CuFe [P-6m2] by PBE -> cell volume V 23.94 Å³, number of atoms in the cell 2
NiAuFe2 [P2/m, no. 10] by PBE -> cell volume V 53.25 Å³, number of formula units Z 1
GeSi2O6 [C2] by MACE-MPA-0 (machine-learned potential) -> cell volume V 244.8 Å³, number of atoms in the cell 18, volume per atom 13.60 Å³
CuPdRh6 [C2/m, no. 12] by HSE06 -> cell volume V 215.7 Å³, number of formula units Z 2, volume per atom 13.48 Å³
AlBP2 [Pmn21, no. 31] by PBEsol -> cell volume V 124.2 Å³, number of atoms in the cell 8
LaN2 [C2/c, no. 15] by r2SCAN -> cell volume V 175.8 Å³, number of formula units Z 4
AuAsO4 [C2/c, no. 15] by r2SCAN -> cell volume V 368.4 Å³, number of atoms in the cell 24
Rb2BaCd2O4 [C2/m] by PBEsol -> cell volume V (18 atoms) 372.6 Å³
PbCoRuO6 [P312, no. 149] by r2SCAN -> cell volume V 107.9 Å³, number of atoms in the cell 9
CrWTa2 [Fm-3m, no. 225] by r2SCAN -> cell volume V (16 atoms) 256.3 Å³
Cd4Se3Te [P3m1, no. 156] by PBE -> cell volume V 249.2 Å³, number of formula units Z 1
Sn19Zn4Ba4 [I-43m, no. 217] by r2SCAN+rVV10 -> cell volume V 1639 Å³, number of formula units Z 2, volume per atom 30.35 Å³
Nb2TaSi9C12 [P31m, no. 157] by SevenNet-l3i5 (machine-learned potential) -> cell volume V (Z = 1) 272.4 Å³
PdZr2Hf [P4/mmm, no. 123] by PBEsol -> cell volume V 79.18 Å³, number of atoms in the cell 4
MgSnI4 [P2/m] by r2SCAN -> cell volume V (6 atoms) 240.4 Å³, volume per atom 40.06 Å³
Fe3O2F4 [Pm, no. 6] by r2SCAN+U -> cell volume V 205.2 Å³, number of atoms in the cell 18, volume per atom 11.40 Å³
Rb3NbO8 [I-42m] by PBE -> cell volume V 426.2 Å³, number of atoms in the cell 24
ZrCuRbSe3 [Cmcm, no. 63] by r2SCANh -> cell volume V (24 atoms) 612.2 Å³, volume per atom 25.51 Å³
Cu12GaGe3 [Fmm2] by r2SCAN -> cell volume V 788.8 Å³, number of formula units Z 4
MgSnSSe [P-4m2, no. 115] by HISS+SOC -> cell volume V (8 atoms) 237.1 Å³
Ag5Cd8 [I-43m] by r2SCAN+rVV10 -> cell volume V 982.8 Å³, number of atoms in the cell 52
TiNbGeSi3 [C2, no. 5] by HISS -> cell volume V (Z = 2) 172.6 Å³
Co3La [R-3m, no. 166] by r2SCAN -> cell volume V (hexagonal axes, 12 atoms) 217.3 Å³
SnCoRu2 [Fm-3m, no. 225] by PET-OMat-S (machine-learned potential) -> cell volume V 236.1 Å³, number of atoms in the cell 16